Computed values

With LAK, we obtain for MgS (F-43m) a unit cell volume of 181.3 Å³ and a number of formula units Z of 4.